Calculated properties

Compound; Symmetry; System; Functional; Remark; Result
SrAlSn; Imm2; -; DFT-r2SCAN; -; net spin moment 0.00 Bohr magnetons per atom
CsCo₂₄Ge₂₆; C2; -; DFT-r2SCAN; -; E_form -0.01 eV/atom
LiYbAs; Pnma; -; DFT-r2SCAN; -; electronic density of states at the Fermi level N(E_F) 0.19 per eV per atom
ZrTa₃Si₄Te₄; I4mm; -; rVV10; -; DOS within ~0.4 eV of E_F 0.396 states/eV per atom
Sr₂Ir₁₂Si₇; P3̄; -; DFT-r2SCAN; -; "Sr 4d PDOS at E_F (states/eV/Sr atom) 0.26; Ir 5d PDOS at E_F (states/eV/Ir atom) 0.45; Si 3p PDOS at E_F (states/eV/Si atom) 0.20"
HfSnSSe₃; Pm; two-dimensional structure, 1-layer; rVV10; -; cleaving energy 0.36 J/m²
Y10Si3Sb3; P-62m; -; DFT-r2SCAN; -; "stiffness matrix element C11 152 GPa; stiffness matrix element C12 51.8 GPa; stiffness matrix element C13 35.7 GPa; stiffness matrix element C33 115 GPa; stiffness matrix element C44 47.2 GPa"
WNi₈; I4/mmm; -; DFT-r2SCAN; -; "density of states at the Fermi energy including spin-orbit interaction 1.00 per eV per atom; binding energy per atom relative to free atoms (SOC included) 4.92 eV/atom"
GdYO₃; Pnma; -; DFT-r2SCAN; "has imaginary modes; without LO-TO splitting"; highest optical phonon frequency at Γ 631 1/cm
MgRhPdZn; F4̄3m; -; DFT-r2SCAN; -; "elastic shear modulus 67.3 GPa; Young modulus 175 GPa; Poisson's ratio (μ) 0.30; calculated density 8.74 g cm⁻³; bulk modulus 147 GPa; universal elastic anisotropy index 0.45"
ordered TiPtGe₀.₅Si₀.₅; P4̄m2; (001) biaxial strain, ε = +1.2%; DFT-r2SCAN; -; V/N 17.4 Å³ per atom
Sr6Sc2Al4O15; C2; La on Sr's site, site 2b at 0 0.94 0.5; r2SCAN with HSE06 band edges; further charges may be stable; "no. of unpaired e⁻ (charge +1) 0.00; no. of unpaired e⁻ (charge 0) 1"
Y₂Rh₂Ga; C2/c; -; DFT-r2SCAN; -; "unscreened free-carrier plasma energy ħω_p 2.46 eV; smallest principal value of unscreened ħω_p 1.75 eV; energy of the lowest-lying plasmon 12.38 eV; plasmonic FOM (−Re ε/Im ε) at 633 nm 0.01; solar absorptivity of the opaque material 43 %; luminous transmittance of a 10 nm thick film 27 %"
MgTi₃N₄; Cmmm; -; DFT-r2SCAN; -; "plasma energy ħω_p 5.06 eV; √⟨v_F²⟩ 5.52 ×10⁵ m/s; bulk resistivity × electron mean free path 11.1 ×10⁻¹⁶ Ω m²; minimum plasma frequency 4.98 eV; Drude plasma energy (maximum over directions) 5.12 eV; ρλ product along the best axis 10.9 ×10⁻¹⁶ Ω m²"
cubic Ca₃BiN(110)/layered LiNbO₂(0001) heterojunction; -; -; r2SCAN+rVV10 with HSE06 band edges; -; conduction band offset (Ca₃BiN relative to LiNbO₂) -0.75 eV
YPt₆Al; P4/mmm; -; DFT-r2SCAN; -; "unscreened free-carrier plasma energy ħω_p 4.28 eV; smallest principal value of unscreened ħω_p 4.02 eV; solar absorptivity of the opaque material 42 %; luminous transmittance of a 10 nm thick film 16 %; energy width ΔE of the hyperbolic window 0.00 eV; average interband dielectric loss factor ε″ over the 800–2500 nm band 31"
filled skutterudite Co₄SnSb₁₂; -; Rh replacing Co, substitution level 1/8; DFT-HSE06; -; DOS within ~0.4 eV of E_F 0.242 states/eV per atom
ordered Sr₀.₅Ca₀.₅PbTe₀.₅Se₁.₅; Pm; -; r2SCAN-L; -; E_form -1.35 eV/atom
Pd₃As₂S₈; P3̄m1; -; r2SCAN+rVV10; -; "stiffness matrix element C11 31.8 GPa; stiffness matrix element C12 11.6 GPa; stiffness matrix element C13 16.3 GPa; stiffness matrix element C33 37.8 GPa; stiffness matrix element C44 14.3 GPa; stiffness matrix element C14 1.9 GPa"
MnZnF4; C2/c; -; DFT-PBEsol; -; V/N 11.6 Å³ per atom
GePO3F; P21/c; -; r2SCAN+rVV10; -; "electric field gradient (EFG) V_zz at fluorine nuclei 17.0 ×10²¹ V/m²; electric field gradient asymmetry η at the fluorine nucleus 0.01"
Hf₃Co₄Ru₂Sn₃; I4/mmm; -; DFT-r2SCAN; -; V/N 15.6 Å³ per atom
La3Pd2Au4; C2/m; -; DFT-r2SCAN; -; stiffness matrix element C46 10.5 GPa
Mg₂Ag₂Al; C2/c; -; DFT-r2SCAN; -; "color coordinate L* 86; CIELAB red-green coordinate a* 0.00; CIELAB b* -6; chroma (C*_ab) 6"
TiSn3SSe7; P3m1; +1.5% biaxial strain in the (0001) plane; PET-MAD-S 1.6+D3(BJ) (machine-learned potential); -; "strain energy 4.647 meV/atom; average of the two in-plane principal stresses (tension taken as positive) 1.951 GPa"
Pb4Sn2Te3Se3; C2/m; -; DFT-PBEsol; -; V/N 30.1 Å³ per atom
antiperovskite Na₃TeH; -; neutral missing H atom, 40 atoms per supercell, pure elements as reference; vdW-DF2; doubtful: it includes the strain energy of another functional's geometry; E_form 1.61 eV
CuGaCl₄; P4̄2c; -; DFT-r2SCAN; -; "m_h (∥ ab) 20 m0; effective hole mass along the crystallographic c axis 11 m0"
TaPdCu₄; F4̄3m; -; DFT-r2SCAN; -; E_form -0.10 eV/atom
Rb₂Pu₂TiS₆; C2/m; -; r2SCAN+rVV10; -; "absolute value of the nuclear quadrupole coupling constant of titanium 5.75 MHz; frequency of the uppermost Ti NQR line 1.17 MHz"
LaMn₂Si; R3m; -; DFT-r2SCAN; -; net spin moment 0.00 Bohr magnetons per atom
KHfZr₂O₂N₂; R3m; -; DFT-r2SCAN; -; "calculated density 7.33 g cm⁻³; signed distance to the hull of all other phases (positive above) 92 meV/atom; cohesive energy E_c 6.54 eV/atom; electronic density of states at the Fermi level N(E_F) 0.30 per eV per atom"